compound	space group	functional	result
cubic Mg$_{2}$CoO$_{4}$	Fd$\bar{3}$m, #227	r2SCAN+U	EFG V$_{zz}$ (Mg) 0.47 ×10²¹ V/m²; Mg quadrupolar asymmetry parameter η$_{Q}$ 0.04; modulus of the magnesium nuclear quadrupole coupling e²Qq/h 2.26 MHz; highest Mg NQR frequency 0.678 MHz; EFG V$_{zz}$ (Co) -0.21 ×10²¹ V/m²; Co quadrupolar asymmetry parameter η$_{Q}$ 0.88
tetragonal Cs$_{2}$SeBr$_{2}$F$_{4}$	I4/mmm, #139	r2SCAN+rVV10	EFG V$_{zz}$ (Br) 42.1 ×10²¹ V/m²; Br quadrupolar asymmetry parameter η$_{Q}$ 0.00; modulus of the bromine nuclear quadrupole coupling e²Qq/h 314 MHz; highest Br NQR frequency 157 MHz; EFG V$_{zz}$ (F) 13.1 ×10²¹ V/m²; F quadrupolar asymmetry parameter η$_{Q}$ 0.10
tetragonal CaMnNiGe$_{2}$	I$\bar{4}$m2, #119	r²SCAN	EFG V$_{zz}$ (Ge) -8.69 ×10²¹ V/m²; Ge quadrupolar asymmetry parameter η$_{Q}$ 0.58; modulus of the germanium nuclear quadrupole coupling e²Qq/h 41.2 MHz; highest Ge NQR frequency 6.67 MHz
MoNiP	Pnma	r²SCAN	EFG V$_{zz}$ (Mo) -8.13 ×10²¹ V/m²; Mo quadrupolar asymmetry parameter η$_{Q}$ 0.00; modulus of the molybdenum nuclear quadrupole coupling e²Qq/h 4.32 MHz; highest Mo NQR frequency 1.30 MHz; EFG V$_{zz}$ (Ni) 2.05 ×10²¹ V/m²; Ni quadrupolar asymmetry parameter η$_{Q}$ 0.57